First-principles data

| formula | space group | method | volume of the conventional unit cell [Å³] | number of formula units Z |
|---|---|---|---|---|
| Ba₈Sb₄O₁₇ | Cm | DFT-r2SCAN | 998.8 | 2 |